Computed values

When LaW2As5 in P21/m is calculated with r²SCAN+rVV10, the ρ is 8.54 g/cm^3, the decomposition energy (negative if stable) is 186 meV per atom, the cohesive energy (E<sub>coh</sub>) is 4.90 eV per atom and the density of states at the Fermi level is 0.34 per eV per atom.